First-principles data

PbFeO₃ (space group #146) by r²SCAN → magnetic moment 0.00 μB per formula unit
Cu₃TaTe₄ (space group #215) by HSEsol → magnetic moment 0.00 μB per formula unit
Ru₅Si₃ (space group #55) by r²SCAN → magnetic moment 0.00 μB per formula unit
Mn₂Pd₃ (space group #139) by PBEsol+SOC (remark: not the ground state) → magnetic moment 9.02 μB per formula unit
Nb₂GaC MAX phase (space group #194) by r²SCAN → magnetic moment 0.00 μB per formula unit
L1₂-ordered Pt₃Ag by r²SCAN → magnetic moment 0.00 μB per formula unit
cubic K₃AlF₆ by r²SCAN+rVV10 → magnetic moment 0.00 μB per formula unit
Sb2OS2 (space group Pmmn) by r²SCAN+D4 → magnetic moment 0.00 μB per formula unit